{"compound": "hexagonal C3H", "space_group": "P63/mcm, hexagonal", "method": "DFT (r2SCAN)", "density [g/cm³]": 2.65, "energy above competing phases [meV/atom]": 144, "cohesive energy [eV/atom]": 6.23}
{"compound": "simple cubic phosphorus", "method": "optB86b-vdW", "density [g/cm³]": 3.51, "energy above competing phases [meV/atom]": 71, "states at Fermi level [per eV per atom]": 0.32, "observed": "P (yellow, I-43m): density 1.83 g/cm³ (288 to 293 K)"}
{"compound": "tetragonal Cs2GaF5", "space_group": "P4/mmm, tetragonal", "method": "DFT (r2SCAN)", "density [g/cm³]": 4.15, "energy above competing phases [meV/atom]": -5, "cohesive energy [eV/atom]": 4.13}
{"compound": "CoMn3O4", "space_group": "Cmmm", "method": "r2SCAN+U", "formation energy [eV per atom]": -1.78}
{"compound": "orthorhombic Y2SiO4Se", "space_group": "Pbcm, orthorhombic", "method": "hybrid DFT (HSE06)", "net magnetic moment [μB per atom]": 0.00}
{"compound": "tetragonal NbRh", "space_group": "P4/mmm, tetragonal", "method": "PET-OMAD-S (machine-learned potential)", "formation energy [eV per atom]": -0.42}
{"compound": "monoclinic NbAl5", "space_group": "C2/c, monoclinic", "system": "Al-site Zn (next to 10 Al and 2 Nb), 1/30 substitution", "method": "DFT (PBE)", "remark": "doubtful: it includes the strain energy of another functional's geometry", "substitution energy [eV]": 0.50}
{"compound": "cubic TiMoRe2", "space_group": "Fm-3m, cubic", "method": "r2SCAN, from the optical spectrum", "plasma energy of the free electrons [eV]": 3.93}
{"compound": "cubic TlCaF3", "method": "DFT (r2SCAN)", "remark": "without LO-TO splitting", "highest zone-center phonon frequency [cm⁻¹]": 424}
{"compound": "tetragonal Nd3LuN4", "space_group": "P4/mmm, tetragonal", "system": "temperature: 600, doping: 20", "method": "a relaxation time of 10 fs in r2SCAN with spin-orbit coupling", "peak power factor with electrons at 600 K for 10 fs [μW/(cm K²)]": 19.5, "peak power factor with holes at 600 K for 10 fs [μW/(cm K²)]": 71.0}
{"compound": "tetragonal CsLiSnN2", "space_group": "P-4m2, tetragonal", "system": "+1% biaxial strain parallel to (001)", "method": "WC", "calculated smallest direct gap [eV]": 0.733}
{"compound": "cubic LiNi3H4", "space_group": "Pm-3m, cubic", "method": "DFT (PBE)", "formation energy [eV per atom]": -0.16}